* Mg3Zr2 (R-3m, no. 166): HISS calculated band gap 0.00 eV